DFT results

* Cl1 Ho1 O3 Te1 (Pnma): r²SCAN minimum Te–O interatomic distance 1.85 Å, minimum Ho–O interatomic distance 2.17 Å, minimum Ho–Cl interatomic distance 2.76 Å
* CeOBr2 (P63/mmc): r²SCAN+rVV10 minimum Ce–O interatomic distance 2.23 Å, minimum Ce–Br interatomic distance 3.06 Å
* Ag2 Al1 S6 Ti2 (C2/m): r²SCAN minimum Al–S interatomic distance 2.38 Å, minimum Ti–S interatomic distance 2.40 Å, minimum Ag–S interatomic distance 2.44 Å
* L21 Fe2CrAl: r²SCAN minimum Fe–Al interatomic distance 2.50 Å, minimum Fe–Cr interatomic distance 2.50 Å
* Ba1 Ga2 I8 U1 (P2/m): r²SCAN+U minimum U–I interatomic distance 2.97 Å, minimum Ga–I interatomic distance 3.06 Å, minimum Ba–I interatomic distance 3.42 Å
* At2 Co1 O3 Sb2 (P-1): r²SCAN+rVV10 minimum Co–O interatomic distance 1.96 Å, minimum Sb–O interatomic distance 2.03 Å, minimum Co–At interatomic distance 2.75 Å, minimum Sb–At interatomic distance 3.21 Å
* Cd1 O2 Zn1 (Pna2_1): r²SCAN minimum Zn–O interatomic distance 1.96 Å, minimum Cd–O interatomic distance 2.19 Å
* Au1 F8 Rb5 (I-4): r²SCAN minimum Au–F interatomic distance 1.94 Å, minimum Rb–F interatomic distance 2.70 Å
* Cu1 N1 Ti2 (Cmcm): r²SCAN minimum Ti–N interatomic distance 2.06 Å, shortest Cu–Cu distance 2.45 Å
* Ga2 Ti3 W1 (P4/mmm): r²SCAN minimum Ti–Ga interatomic distance 2.72 Å, minimum Ti–W interatomic distance 2.72 Å
* Mg2RuO4 (P4122): r²SCAN minimum Mg–O interatomic distance 1.96 Å, minimum Ru–O interatomic distance 1.98 Å
* C1 Ce2 Si2 Tc2 (C2/m): r²SCAN minimum Tc–C interatomic distance 1.92 Å, minimum Tc–Si interatomic distance 2.43 Å, minimum Ce–C interatomic distance 2.72 Å
* Al3 Co2 La3 (C2/m): r²SCAN minimum Co–Al interatomic distance 2.44 Å, minimum La–Co interatomic distance 2.53 Å, shortest Al–Al distance 3.23 Å, minimum La–Al interatomic distance 3.27 Å
* Br6 Li1 Np1 Rb1 (P-31c): r²SCAN+rVV10 minimum Li–Br interatomic distance 2.74 Å, minimum Np–Br interatomic distance 2.77 Å, minimum Rb–Br interatomic distance 3.36 Å
* Br4 Rb1 U1 (C2/c): r²SCAN+U minimum U–Br interatomic distance 3.03 Å, minimum Rb–Br interatomic distance 3.53 Å
* LaNi2Au3 (Imm2): r²SCAN shortest Ni–Ni distance 2.59 Å, minimum Ni–Au interatomic distance 2.60 Å, minimum La–Ni interatomic distance 3.02 Å
* B4 Cr3 W3 (Amm2): r²SCAN shortest B–B distance 1.82 Å, minimum Cr–B interatomic distance 2.25 Å, minimum W–B interatomic distance 2.31 Å
* Al1 Cu1 F6 K1 (Pnma): r²SCAN+U minimum Al–F interatomic distance 1.79 Å, minimum Cu–F interatomic distance 1.88 Å, minimum K–F interatomic distance 2.79 Å
* Au3 Ca2 (Cmcm): r²SCAN shortest Au–Au distance 2.70 Å, minimum Ca–Au interatomic distance 3.00 Å
* Hf3 Zn1 (Pm-3m): r²SCAN shortest Hf–Hf distance 3.03 Å, minimum Hf–Zn interatomic distance 3.03 Å
* RbAuBi2 (P2/m): r²SCAN+rVV10 minimum Au–Bi interatomic distance 2.81 Å, minimum Rb–Au interatomic distance 3.37 Å
* Cs3YTh2S6 (C2/m): r²SCAN+rVV10 minimum Y–S interatomic distance 2.80 Å, minimum Th–S interatomic distance 2.84 Å, minimum Cs–S interatomic distance 3.44 Å
* HfZr4Ru5 (P4/mmm): r²SCAN minimum Hf–Ru interatomic distance 2.80 Å, minimum Zr–Ru interatomic distance 2.82 Å
* Cs2 F6 Li1 Tl1 (Fm-3m): r²SCAN minimum Li–F interatomic distance 2.19 Å, minimum Tl–F interatomic distance 2.19 Å, minimum Cs–F interatomic distance 3.10 Å
* Ba1 Bi1 Pd1 Sn1 (Cmcm): r²SCAN+rVV10 minimum Pd–Sn interatomic distance 2.70 Å, minimum Pd–Bi interatomic distance 2.73 Å, minimum Ba–Bi interatomic distance 3.63 Å
* Ge4 Ir5 Sr2 (Fmmm): r²SCAN minimum Ir–Ge interatomic distance 2.44 Å, minimum Sr–Ge interatomic distance 3.31 Å
* Ga2 O8 Sr3 Zr1 (P-3m1): r²SCAN minimum Ga–O interatomic distance 1.75 Å, minimum Zr–O interatomic distance 2.07 Å, minimum Sr–O interatomic distance 2.24 Å
* C16H13ClO2 (P21): r²SCAN+rVV10 minimum H–O interatomic distance 0.99 Å, minimum C–H interatomic distance 1.08 Å, shortest C–C distance 1.34 Å, minimum C–O interatomic distance 1.37 Å, minimum C–Cl interatomic distance 1.74 Å
* Al3 Ca1 Zn2 (P6/mmm): r²SCAN minimum Zn–Al interatomic distance 2.63 Å, minimum Ca–Zn interatomic distance 3.21 Å
* C1 Sc2 Sn1 Zr1 (P4/mmm): r²SCAN minimum Sc–C interatomic distance 2.26 Å, minimum Zr–C interatomic distance 2.28 Å, minimum Zr–Sn interatomic distance 3.19 Å
* L12 ErPt3: r²SCAN minimum Er–Pt interatomic distance 2.88 Å
* silver hexafluorotitanate (P-31m): r²SCAN minimum Ti–F interatomic distance 1.88 Å, minimum Ag–F interatomic distance 2.44 Å